RPBE gives a CuNiSe2(0001) slab (P3m1) (slab: large) a RPBE-calculated adsorption energy E_ads for OOH of 3.78 eV.